DFT results

LaNiP (P63/mmc) was studied in DFT (r2SCAN), where its net magnetic moment equals 0.00 μB/formula unit. Within hybrid DFT (HSE06), As2 Cr2 O5 Pb3 Sc2 (I4/mmm) is found to have a total spin moment of 0.00 μB/formula unit. B2 Ba1 Ru2 (I4/mmm) was studied in DFT (r2SCAN), where its net magnetic moment equals 0.00 μB per formula unit. Ag4 As6 La3 Li4 (Cm) was studied in DFT (r2SCAN), where its magnetic moment equals 0.00 μB per formula unit. Within r2SCAN+rVV10, Al1 Co1 H2 O4 (R$\bar{3}$m) is found to have a total magnetic moment of 0.00 μB/formula unit. Au1 Mg4 O12 V3 (I$\bar{4}$2d) was studied in hybrid DFT (HSE06), where its net moment per formula unit equals 0.00 μB. Within DFT-PBEsol, Na2MoCl6 (P-31m) (remark: another spin order may be lower) is found to have a total spin moment of 2.00 μB/formula unit. Li5 Mn1 O4 (P$\bar{1}$) was studied in r2SCAN+U, where its magnetic moment per formula unit equals 0.00 μB. Within r2SCAN+rVV10, anhydrous beryllium sulfate (R$\bar{3}$) is found to have a net moment per formula unit of 0.00 μB. Within hybrid DFT (HSE06), Au1 Cs1 F2 (I4/mcm) is found to have a total magnetic moment per formula unit of 0.00 μB. Within DFT-PBE, Al3 Gd2 Zn1 (P6$_{3}$/mmc) is found to have a total spin moment per formula unit of 0.00 μB. La1 N3 V1 (P1) was studied in DFT (r2SCAN), where its net magnetic moment equals 0.00 μB per formula unit. NaCuMnSe2S (Cmcm) was studied in DFT (r2SCAN), where its net magnetic moment equals 3.1 μB per formula unit. Within r2SCAN+U, V2SiO4 (Fd-3m) is found to have a magnetic moment per formula unit of 0.00 μB. B6 Gd1 H24 K3 (P2$_{1}$/c) was studied in DFT (r2SCAN), where its net moment per formula unit equals 7.00 μB. Within HSEsol, perovskite gadolinium manganite is found to have a net magnetic moment of 3.0 μB/formula unit. Within r2SCANh, Ag3 La20 Na1 S32 (I$\bar{4}$) is found to have a total magnetic moment of 0.00 μB per formula unit. Within AM05, Mn1 O6 Re1 Sr2 (Fm$\bar{3}$m) (remark: doubtful) is found to have a magnetic moment of 2.59 μB per formula unit. Fe2 Ga11 Lu2 (I4/mmm) was studied in DFT (r2SCAN), where its magnetic moment equals 0.00 μB per formula unit. Within r2SCAN+rVV10, Cr1 Ni5 (Cmmm) is found to have a net magnetic moment of 4.60 μB/formula unit. As1 Dy1 S1 (Pnma) was studied in DFT (r2SCAN) (remark: 4f moments left out), where its total magnetic moment equals 0.00 μB per formula unit. Co1 Rh7 (Fm$\bar{3}$m) was studied in hybrid DFT (HSE06) (remark: not the ground state), where its net magnetic moment equals 3.29 μB per formula unit. Sn1 Ta4 (R$\bar{3}$m) was studied in DFT (r2SCAN), where its total magnetic moment equals 0.00 μB/formula unit. Within revTPSS, Al2 Ti1 Zn1 (P4/mmm) is found to have a net moment per formula unit of 0.00 μB.